Simulation summary

We ran r2SCAN+rVV10 on Mo1 S1 Se1 (space group No. 164) and found that its unit cell volume is 116.2 Å³, its number of formula units Z is 2 and its volume per atom is 19.36 Å³. We ran LDA on Au4 Bi1 Sb1 Sr4 (space group No. 83) and found that its cell volume (10 atoms) is 265.8 Å³. We ran r²SCAN on B4 Ca1 V1 (space group No. 191) and found that its volume of the conventional unit cell (Z = 1) is 57.84 Å³. We ran LDA on ordered Ta₀.₅Nb₀.₅P (space group No. 44) and found that its unit cell volume (8 atoms) is 122.6 Å³. We ran rev-vdW-DF2 on Bi4 Si1 Te7 (space group No. 164) and found that its cell volume V is 395.5 Å³, its number of formula units Z is 1 and its volume per atom is 32.96 Å³. When C2 Ge1 Pb3 (space group No. 156) is calculated with rev-vdW-DF2, the unit cell volume is 278.3 Å³, the number of atoms in the cell is 12 and the volume per atom is 23.19 Å³. We ran PET-MAD-S 1.6 (machine-learned potential) on ordered HgS₀.₄Se₀.₄Te₀.₂ (space group No. 160) and found that its volume of the unit cell (hexagonal axes) is 881.2 Å³, its number of atoms in the cell is 30 and its volume per atom is 29.37 Å³. We ran PET-OMat-S (machine-learned potential) on ordered Sr₀.₅Ca₀.₅PbTe₂ (space group No. 10) and found that its cell volume V is 285.6 Å³, its number of atoms in the cell is 8 and its volume per atom is 35.70 Å³.